Calculated properties

LaMg₄Y (F4̄3m) was studied in mBEEF, where its conventional cell volume equals 644.7 Å³, its number of atoms in the cell equals 24 and its volume per atom equals 26.86 Å³.
1:2 ordered perovskite barium magnesium niobate was studied in DFT (r2SCAN), where its conventional cell volume equals 205.8 Å³ and its number of atoms in the cell equals 15.
Within r2SCAN+D3(BJ), Ge₂SiSn₃ (I4̄m2) is found to have a unit cell volume of 335.1 Å³ and a number of formula units Z of 2.
Within DFT (r2SCAN), Ca4Bi2O (I4/mmm) is found to have a unit-cell volume of 371.7 Å³ and a number of formula units Z of 2.
RuO₂ (ruthenium(IV) oxide) (Pa3̄) was studied in DFT (PBEsol), where its cell volume V equals 111.4 Å³, its number of atoms in the cell equals 12 and its volume per atom equals 9.285 Å³.
AgAs₂Se₂Tl₃ (P4̄m2) was studied in PET-OMAD-S (machine-learned potential), where its unit cell volume equals 234.8 Å³, its number of atoms in the cell equals 8 and its volume per atom equals 29.35 Å³.
Within DFT (r2SCAN), O₄SrTl₂ (Pnma) is found to have a unit cell volume of 406.6 Å³ and a number of atoms in the cell of 28.
Within DFT (PBEsol), HgK₂Se₄Si (I4̄2m) is found to have a unit-cell volume (16 atoms) of 427.6 Å³.